Calculated properties

We ran HSE06 on Cd3ZnSeTe3 in P3m1 and found that its unit cell volume (8 atoms) is 256.9 Å³ and its volume per atom is 32.11 Å³.
When GaB2AsSb2 in Imm2, No. 44 is calculated with r2SCAN, the cell volume (12 atoms) is 235.1 Å³ and the volume per atom is 19.59 Å³.
When NbMoN2 in P3m1, No. 156 is calculated with PBE, the cell volume is 50.73 Å³ and the number of formula units Z is 1.
When Ge3CSi6 in Cm is calculated with SevenNet-0 (machine-learned potential), the unit-cell volume (Z = 2) is 381.2 Å³.
We ran vdW-DF3-opt1 on FeSi-type PtAl and found that its cell volume (Z = 4) is 117.2 Å³.
When ZrWAlC in P-6m2, No. 187 is calculated with PBEsol, the cell volume V is 117.9 Å³ and the number of atoms in the cell is 8.
We ran AM05 on ZrFe2Sb in P63/mmc (remark: not the ground state) and found that its cell volume V is 124.1 Å³ and its number of formula units Z is 2.
When CoCuSb3 in P6_3mc, No. 186 is calculated with r2SCAN, the conventional cell volume (Z = 2) is 201.9 Å³.
When YIn4GaN6 in C2/m is calculated with PBEsol, the volume of the conventional unit cell is 297.7 Å³ and the number of formula units Z is 2.
We ran PBE on LiScFe2O4 in P4/mmm, No. 123 and found that its unit cell volume is 81.88 Å³ and its number of formula units Z is 1.
When NaBrF2 in R-3m, No. 166 is calculated with PBEsol+D3, the cell volume (hexagonal axes, Z = 3) is 215.4 Å³.
We ran r²SCAN+rVV10 on BaCaSi in Pnma and found that its unit cell volume is 391.1 Å³ and its number of formula units Z is 4.